Nb2GaC MAX phase [P63/mmc, No. 194] was studied in r²SCAN, where its formation energy equals -0.61 eV per atom.
Within r²SCAN, RbK2NaBr4 [P2/m] is found to have a formation energy of -2.00 eV per atom.